DFT results

Formula, Symmetry, Functional, Rate of change of the band gap with pressure [meV/GPa], Theoretical bandgap volume deformation potential αV [eV], Theoretical hydrostatic deformation potential of the lowest direct gap (dE/d ln V) [eV], Hydrostatic bulk modulus [GPa]
La2Pd2O7, Fd-3m, r2SCAN, 8.2, -1.45, -2.15, 178